Calculated properties

- InF3 [R-3c], interstitial hydrogen atom, in the growth environment that most promotes this defect: r²SCAN with HSE06 band edges formation energy with Fermi level at valence band top (charge +1) -3.77 eV, formation energy with Fermi level at valence band top (charge -1) 8.08 eV
- ordered In0.75Al0.25As [P-43m], aluminum-on-indium antisite defect, in the growth environment that most promotes this defect: r²SCAN+rVV10 with HSE06 band edges formation energy with Fermi level at valence band top (charge 0) 0.06 eV
- BiTa7O19 [P-6c2], tin atom occupying a bismuth lattice site, in the growth environment that most promotes this defect: r²SCAN with HSE06 band edges formation energy with Fermi level at valence band top (charge +1) -1.53 eV, formation energy with Fermi level at valence band top (charge 0) 1.38 eV, formation energy with Fermi level at valence band top (charge -1) 3.38 eV
- SrGa2O4 [P21/c], Mn on Ga's site, site 4e at 0.22 0.56 0.37, in the growth that favours it most: r²SCAN with HSE06 band edges (remark: further charges may be stable) formation energy with Fermi level at valence band top (charge +2) -3.34 eV, formation energy with Fermi level at valence band top (charge +1) -1.71 eV, formation energy with Fermi level at valence band top (charge -1) 4.54 eV